Simulation summary

Compound; Symmetry; Functional; Result
Cu3 Ni9 O1; P-31m; r²SCAN; "volume of the unit cell (26 atoms) 275.3 Å³; volume per atom 10.59 Å³"
willemite-II silicon nitride; I-43d; PET-OMat-S+D3(BJ) (machine-learned potential); "unit-cell volume 268.4 Å³; number of atoms in the cell 28"